Calculated properties

NiGeP3 (space group No. 9); DFT (r2SCAN); ħω_p (intraband, unscreened) 3.72 eV; minimum Drude plasma frequency over polarization directions 2.91 eV; lowest plasmon energy 19.64 eV; percentage of solar radiation absorbed by an opaque slab 51 %; VLT (10 nm film) 28 %; width of the hyperbolic region 0.00 eV
SrRh2Sb (space group No. 166); DFT (r2SCAN); ħω_p (intraband, unscreened) 3.37 eV; minimum Drude plasma frequency over polarization directions 0.91 eV; lowest plasmon energy 7.84 eV; percentage of solar radiation absorbed by an opaque slab 49 %; VLT (10 nm film) 40 %; width of the hyperbolic region 0.18 eV
AgZn7Al12 (space group No. 148); DFT (r2SCAN); ħω_p (intraband, unscreened) 7.09 eV; minimum Drude plasma frequency over polarization directions 6.50 eV; lowest plasmon energy 14.35 eV; −ε′/ε″ (633 nm) 2.6; percentage of solar radiation absorbed by an opaque slab 10 %; VLT (10 nm film) 11 %
La4P3 (space group R-3m); r²SCAN+rVV10; ħω_p (intraband, unscreened) 1.72 eV; minimum Drude plasma frequency over polarization directions 1.28 eV; lowest plasmon energy 11.09 eV; percentage of solar radiation absorbed by an opaque slab 64 %; VLT (10 nm film) 51 %; width of the hyperbolic region 0.00 eV
TaSe5 (space group Cmcm); r²SCAN+rVV10; ħω_p (intraband, unscreened) 3.54 eV; minimum Drude plasma frequency over polarization directions 0.67 eV; lowest plasmon energy 19.97 eV; percentage of solar radiation absorbed by an opaque slab 56 %; width of the hyperbolic region 0.11 eV
La2MgFeC (space group No. 123); DFT (r2SCAN); ħω_p (intraband, unscreened) 2.22 eV; minimum Drude plasma frequency over polarization directions 1.87 eV; lowest plasmon energy 12.51 eV; −ε′/ε″ (633 nm) 0.10; percentage of solar radiation absorbed by an opaque slab 44 %; VLT (10 nm film) 27 %
BaFe2C2 (space group I4/mmm); DFT (r2SCAN); ħω_p (intraband, unscreened) 2.06 eV; minimum Drude plasma frequency over polarization directions 1.70 eV; lowest plasmon energy 11.57 eV; −ε′/ε″ (633 nm) 0.22; percentage of solar radiation absorbed by an opaque slab 54 %; VLT (10 nm film) 41 %
Hf2TaRh (space group No. 123); DFT (r2SCAN); ħω_p (intraband, unscreened) 4.86 eV; minimum Drude plasma frequency over polarization directions 3.11 eV; lowest plasmon energy 19.48 eV; −ε′/ε″ (633 nm) 0.36; percentage of solar radiation absorbed by an opaque slab 37 %; VLT (10 nm film) 29 %
Y4NiAu3 (space group No. 25); DFT (r2SCAN); ħω_p (intraband, unscreened) 3.81 eV; minimum Drude plasma frequency over polarization directions 2.73 eV; lowest plasmon energy 12.44 eV; −ε′/ε″ (633 nm) 0.40; percentage of solar radiation absorbed by an opaque slab 38 %; VLT (10 nm film) 32 %
NiPo (space group No. 194); DFT (r2SCAN); ħω_p (intraband, unscreened) 6.17 eV; minimum Drude plasma frequency over polarization directions 5.94 eV; lowest plasmon energy 18.85 eV; −ε′/ε″ (633 nm) 0.64; percentage of solar radiation absorbed by an opaque slab 31 %; VLT (10 nm film) 33 %
Ba2Au3AlGe4 (space group P-4m2); DFT (r2SCAN); ħω_p (intraband, unscreened) 4.14 eV; minimum Drude plasma frequency over polarization directions 2.30 eV; lowest plasmon energy 12.17 eV; percentage of solar radiation absorbed by an opaque slab 43 %; VLT (10 nm film) 27 %; width of the hyperbolic region 0.00 eV
MoNiP (space group No. 62); DFT (r2SCAN); ħω_p (intraband, unscreened) 3.17 eV; minimum Drude plasma frequency over polarization directions 3.06 eV; lowest plasmon energy 23.33 eV; percentage of solar radiation absorbed by an opaque slab 46 %; VLT (10 nm film) 22 %; width of the hyperbolic region 0.00 eV
Ba2Zn5Ge3 (space group No. 72); DFT (r2SCAN); ħω_p (intraband, unscreened) 3.29 eV; minimum Drude plasma frequency over polarization directions 2.70 eV; lowest plasmon energy 11.76 eV; percentage of solar radiation absorbed by an opaque slab 45 %; VLT (10 nm film) 21 %; width of the hyperbolic region 0.00 eV
Ca3RhIn (space group Fmmm); DFT (r2SCAN); ħω_p (intraband, unscreened) 3.82 eV; minimum Drude plasma frequency over polarization directions 2.86 eV; lowest plasmon energy 10.07 eV; −ε′/ε″ (633 nm) 0.59; percentage of solar radiation absorbed by an opaque slab 39 %; VLT (10 nm film) 39 %
La4SiTe2S (space group No. 10); r²SCAN+rVV10; ħω_p (intraband, unscreened) 3.16 eV; minimum Drude plasma frequency over polarization directions 2.54 eV; lowest plasmon energy 13.44 eV; percentage of solar radiation absorbed by an opaque slab 64 %; VLT (10 nm film) 56 %; width of the hyperbolic region 0.00 eV
Pd2ZrGa (space group Fm-3m); DFT (r2SCAN); ħω_p (intraband, unscreened) 4.38 eV; lowest plasmon energy 13.79 eV; percentage of solar radiation absorbed by an opaque slab 46 %; VLT (10 nm film) 37 %; mean imaginary dielectric constant ε₂ due to interband transitions at wavelengths of 800 to 2500 nm 32
Y8SiTe4S3 (space group No. 166); r²SCAN+rVV10; ħω_p (intraband, unscreened) 3.18 eV; minimum Drude plasma frequency over polarization directions 2.09 eV; lowest plasmon energy 16.49 eV; percentage of solar radiation absorbed by an opaque slab 55 %; VLT (10 nm film) 47 %; width of the hyperbolic region 0.67 eV
ThCoGa4 (space group No. 63); DFT (r2SCAN); ħω_p (intraband, unscreened) 4.01 eV; minimum Drude plasma frequency over polarization directions 2.93 eV; lowest plasmon energy 14.80 eV; −ε′/ε″ (633 nm) 0.01; percentage of solar radiation absorbed by an opaque slab 38 %; VLT (10 nm film) 17 %
CuAu6Zn2 (space group No. 136); DFT (r2SCAN); ħω_p (intraband, unscreened) 7.62 eV; minimum Drude plasma frequency over polarization directions 7.30 eV; −ε′/ε″ (633 nm) 3.3; percentage of solar radiation absorbed by an opaque slab 19 %; VLT (10 nm film) 48 %; width of the hyperbolic region 0.00 eV
Ba2Pd2Bi (space group No. 71); r²SCAN+rVV10; ħω_p (intraband, unscreened) 3.26 eV; minimum Drude plasma frequency over polarization directions 1.51 eV; lowest plasmon energy 9.31 eV; percentage of solar radiation absorbed by an opaque slab 55 %; VLT (10 nm film) 37 %; width of the hyperbolic region 0.68 eV
SrPd6Ga12 (space group No. 166); DFT (r2SCAN); ħω_p (intraband, unscreened) 2.70 eV; lowest plasmon energy 14.36 eV; −ε′/ε″ (633 nm) 0.22; percentage of solar radiation absorbed by an opaque slab 35 %; VLT (10 nm film) 15 %; width of the hyperbolic region 0.00 eV
LaPt9In2 (space group No. 166); DFT (r2SCAN); ħω_p (intraband, unscreened) 2.91 eV; minimum Drude plasma frequency over polarization directions 2.55 eV; lowest plasmon energy 12.25 eV; −ε′/ε″ (633 nm) 0.22; percentage of solar radiation absorbed by an opaque slab 36 %; VLT (10 nm film) 16 %
Sc2HfNbO (space group P4/mmm); DFT (r2SCAN); ħω_p (intraband, unscreened) 3.91 eV; minimum Drude plasma frequency over polarization directions 3.46 eV; lowest plasmon energy 9.03 eV; −ε′/ε″ (633 nm) 0.09; percentage of solar radiation absorbed by an opaque slab 41 %; VLT (10 nm film) 24 %
YSnSe (space group No. 139); r²SCAN+rVV10; ħω_p (intraband, unscreened) 5.11 eV; minimum Drude plasma frequency over polarization directions 1.43 eV; lowest plasmon energy 16.05 eV; percentage of solar radiation absorbed by an opaque slab 49 %; width of the hyperbolic region 0.83 eV